Simulation summary

Compound	Space group	Functional	Result
ScPdSr2O6	P21/c, #14	r²SCAN	rms displacement along one axis at 0 K (Sr) 0.042 Å; rms displacement along one axis at 0 K (Pd) 0.029 Å; rms displacement along one axis at 0 K (Sc) 0.040 Å; rms displacement along one axis at 0 K (O) 0.060 Å
SnCrBiO6	P42nm, #102	r²SCAN+U	rms displacement along one axis at 0 K (Bi) 0.026 Å; rms displacement along one axis at 0 K (Cr) 0.035 Å; rms displacement along one axis at 0 K (Sn) 0.030 Å; rms displacement along one axis at 0 K (O) 0.055 Å
RhCoAsO6	P-31c, #163	r²SCAN+U	rms displacement along one axis at 0 K (Co) 0.041 Å; rms displacement along one axis at 0 K (Rh) 0.029 Å; rms displacement along one axis at 0 K (As) 0.033 Å; rms displacement along one axis at 0 K (O) 0.051 Å
VScCa2O6	P21/c, #14	r²SCAN	rms displacement along one axis at 0 K (Ca) 0.050 Å; rms displacement along one axis at 0 K (Sc) 0.041 Å; rms displacement along one axis at 0 K (V) 0.040 Å; rms displacement along one axis at 0 K (O) 0.057 Å
IrLaBa3O6	R-3c, #167	r²SCAN	rms displacement along one axis at 0 K (Ba) 0.036 Å; rms displacement along one axis at 0 K (La) 0.032 Å; rms displacement along one axis at 0 K (Ir) 0.027 Å; rms displacement along one axis at 0 K (O) 0.060 Å
BiAsO3	P21/c	r²SCAN+rVV10	rms displacement along one axis at 0 K (Bi) 0.034 Å; rms displacement along one axis at 0 K (As) 0.039 Å; rms displacement along one axis at 0 K (O) 0.063 Å
NiSi3P4	I-42m, #121	r²SCAN	rms displacement along one axis at 0 K (Ni) 0.041 Å; rms displacement along one axis at 0 K (Si) 0.048 Å; rms displacement along one axis at 0 K (P) 0.046 Å